Simulation summary

| Formula | Symmetry | Functional | Remark | Result |
|---|---|---|---|---|
| Ba2TiReO6 | Fm-3m, #225 | HSE06 | - | total magnetic moment per formula unit 0.00 μB |
| HfV2O4(OH)2 | Pnma, #62 | r2SCAN+U | - | net magnetic moment 4.00 μB per formula unit |
| FeGe | P4/mmm | r2SCAN | - | total magnetic moment 0.00 μB per formula unit |
| LiSnCl3 (lithium tin trichloride) | P63, #173 | r2SCAN+rVV10 | - | total magnetic moment per formula unit 0.00 μB |
| Zr2Ir2CoNiAl2 | P-4m2, #115 | GAM | other calculations of this phase find no net moment | magnetic moment per formula unit 1.36 μB |
| K4Nb6O13 | I4/mmm, #139 | r2SCAN | - | magnetic moment 0.00 μB/formula unit |
| Ti2WMn3 | P4/mmm, #123 | vdW-DF-cx | another spin order may be lower | magnetic moment 0.55 μB/formula unit |
| TiMoC | P4/nmm, #129 | r2SCAN | - | net moment per formula unit 0.00 μB |
| rhombohedral lanthanum oxyfluoride | - | r2SCAN | - | net magnetic moment 0.00 μB per formula unit |
| Ta2MnPd9 | I4/mmm, #139 | r2SCAN | not the ground state | magnetic moment 5.01 μB/formula unit |
| MoRu3Ga2 | P-3m1, #164 | r2SCAN | - | total magnetization 0.00 μB per formula unit |
| rock-salt PbTe | Fm-3m | r2SCAN | - | magnetic moment 0.00 μB per formula unit |
| L21 Cu2NiSn | - | LDA | - | total magnetization 0.00 μB per formula unit |
| Ca2OsBiO6 | R-3, #148 | optB88-vdW | another spin order may be lower | total magnetization per formula unit 2.91 μB |
| Ba2MnRhO6 | P-3m1, #164 | r2SCAN+U | - | total spin moment 0.00 μB per formula unit |
| Ti2NiPd | Pmm2, #25 | r2SCAN | - | net moment 0.00 μB/formula unit |